Zn4P6N12Se (I-43m) (at 300 K) was studied in DFT (r2SCAN), where its lattice thermal conductivity without isotope scattering equals 26 W/(m K), its volumetric heat capacity at constant volume equals 2.06 MJ/(m³ K) and its percentage ratio of third-order to harmonic forces under classical thermal sampling equals 12.